Calculated properties

r²SCAN predicts that Y2HfN2 in P-3m1 has a net moment of 0.00 μB per formula unit.
r²SCAN gives intermetallic Ac₂NiCu in Fm3̄m a net moment of 0.00 μB per formula unit.
r²SCAN gives intermetallic Fe₂NiGa in P4/mmm a net moment of 5.55 μB per formula unit.
r2SCAN+U predicts that YCoMnO₅ (yttrium cobalt manganese oxide) in C2/c has a net moment of 1.00 μB per formula unit.
r2SCAN+rVV10 gives NiGa₂S₄ (nickel gallium sulfide) in C2/m a net moment of 0.00 μB per formula unit.
r²SCAN gives RbGdF₄ (rubidium gadolinium fluoride) in P4/mmm (remark: the magnetic order is undecided) a net moment of 7.00 μB per formula unit.
PBE0 gives NaClO₄He₄ in P4̄2m a net moment of 0.00 μB per formula unit.
GGA-PBEsol gives intermetallic RuCoPtNi in Pmmm (remark: not the ground state) a net moment of 2.41 μB per formula unit.
r²SCAN gives Hf3MnPd12 in P4/mmm (remark: another spin order may be lower) a net moment of 4.54 μB per formula unit.
HSE predicts that Ba₂Ti₃Nb₄O₁₈ (barium titanium niobium oxide) in P2₁/c has a net moment of 0.00 μB per formula unit.
r2SCAN+rVV10 gives CrB-type strontium monogermanide in Cmcm a net moment of 0.00 μB per formula unit.
r²SCAN predicts that SrPt₂As₂ (strontium platinum arsenide) in I4/mmm has a net moment of 0.00 μB per formula unit.